[r2SCAN+U+rVV10] CdIn2CrCl6 (I4/m, no. 87): m_e* (∥ ab) = 1.2 m_0, electron effective mass m_e* along the c direction = 1.1 m_0